* orthorhombic In4AsSb3 (space group Pmm2, #25): r2SCAN50 conventional cell volume 256.1 Å³, number of formula units Z 1
* HPbOI (space group C2/m): rVV10 conventional cell volume 355.9 Å³, number of atoms in the cell 16
* tetragonal ZrNi5As (space group P4/mmm, #123): PET-OMat-S (machine-learned potential) conventional cell volume (Z = 1) 93.17 Å³
* Zr2TiNi (space group P4mm): mBEEF conventional cell volume 71.41 Å³, number of atoms in the cell 4, volume per atom 17.85 Å³
* tetragonal WTa5Al2 (space group P-4m2, #115): r²SCAN conventional cell volume (8 atoms) 135.9 Å³, volume per atom 16.99 Å³
* monoclinic Cu2PS3 (space group C2/m, #12): r²SCAN conventional cell volume 439.0 Å³, number of atoms in the cell 24, volume per atom 18.29 Å³
* AgMnBi (space group P4/nmm): PBEsol conventional cell volume 134.3 Å³, number of atoms in the cell 6
* Rb2Li3I5 (space group C2/m): PBEsol conventional cell volume 701.8 Å³, number of formula units Z 2
* cubic CoRuGaGe (space group F-43m, #216): r²SCAN conventional cell volume (16 atoms) 204.6 Å³
* tetragonal HgGe4S5 (space group I4/mmm, #139): r²SCAN conventional cell volume (Z = 2) 412.2 Å³
* Zr6Al2GaC3 (space group C2/m): BEEF-vdW conventional cell volume 414.0 Å³, number of atoms in the cell 24
* tetragonal RuNi (space group P4/mmm, #123): PBEsol conventional cell volume 23.81 Å³, number of atoms in the cell 2, volume per atom 11.91 Å³
* tetragonal ThRu2SiP (space group I4mm, #107): PBEsol conventional cell volume (10 atoms) 164.4 Å³, volume per atom 16.44 Å³
* monoclinic Cs6H3ClF2 (space group C2/m, #12): r2SCAN+rVV10 conventional cell volume (24 atoms) 748.3 Å³
* orthorhombic PtAg3 (space group Pnnm, #58): EAM (force field) conventional cell volume 128.3 Å³, number of atoms in the cell 8
* tetragonal MnCd3 (space group P4/mmm, #123): PET-OMat-S (machine-learned potential) (remark: doubtful: it relaxed to a cell whose proportions differ from the given one's by over 8%) conventional cell volume 72.53 Å³, number of atoms in the cell 4
* cubic Fe2CoIr (space group Fm-3m, #225): r²SCAN conventional cell volume 202.9 Å³, number of atoms in the cell 16
* ilmenite-type magnesium titanate: r²SCAN conventional cell volume (hexagonal axes) 306.8 Å³, number of atoms in the cell 30, volume per atom 10.23 Å³
* tetragonal ordered K0.5Na0.5AlTe2 (space group I422, #97): r²SCAN conventional cell volume 498.7 Å³, number of atoms in the cell 16, volume per atom 31.17 Å³
* orthorhombic NiCu2Sn (space group Amm2, #38): r²SCAN conventional cell volume (16 atoms) 215.1 Å³, volume per atom 13.44 Å³
* cubic indium(I) sulfide (space group Pn-3m, #224): r²SCAN conventional cell volume (6 atoms) 269.3 Å³, volume per atom 44.89 Å³
* orthorhombic ordered In0.5Ga0.25Al0.25P (space group Pmm2, #25): PET-MAD-S 1.6 (machine-learned potential) conventional cell volume 183.5 Å³, number of atoms in the cell 8
* half-Heusler TaCoSn: HSE06 conventional cell volume 204.2 Å³, number of atoms in the cell 12
* monoclinic AgS (space group C2/c, #15): LDA conventional cell volume 145.2 Å³, number of atoms in the cell 8
* tetragonal Sr2TiSnO6 (space group P4/mmm, #123): PBEsol conventional cell volume 126.1 Å³, number of atoms in the cell 10, volume per atom 12.61 Å³
* tetragonal ErTiSi (space group P4/nmm, #129): PBEsol conventional cell volume (Z = 2) 119.4 Å³, volume per atom 19.90 Å³
* tetragonal In2SbAs (space group P-4m2, #115): r2SCAN+rVV10 conventional cell volume 125.3 Å³, number of formula units Z 1
* tetragonal lead tetrafluoride (space group I4/mmm, #139): PBE conventional cell volume (Z = 2) 171.0 Å³
* tetragonal Ce2InGe2 (space group P4/mbm, #127): r²SCAN (remark: doubtful) conventional cell volume (Z = 2) 249.6 Å³
* orthorhombic MgCd3O4 (space group Pmmm, #47): MACE-MPA-0 (machine-learned potential) conventional cell volume 101.7 Å³, number of formula units Z 1
* ScIrCoSi (space group F-43m): r2SCAN+rVV10 conventional cell volume 219.3 Å³, number of formula units Z 4
* orthorhombic CsRb3TeHI (space group Imm2, #44): PBEsol conventional cell volume (14 atoms) 576.2 Å³, volume per atom 41.16 Å³